TaW3CN3 (Pmm2); PET-OMat-S (machine-learned potential) (remark: without LO-TO splitting); top zone-centre optical mode 668 cm^-1
Mg3WN4 (Pmn21), at 600 K; r²SCAN; κ_lat 17 W/(m·K); lattice thermal conductivity without isotope scattering 17 W/(m·K); lattice contribution to the thermal conductivity with 100 nm grains 9.1 W/(m·K); thermal diffusivity of the lattice 5.7 mm²/s; isochoric volumetric heat capacity 2.91 MJ/(m³ K); heat-capacity-weighted phonon–phonon linewidth in per cent of frequency 1.6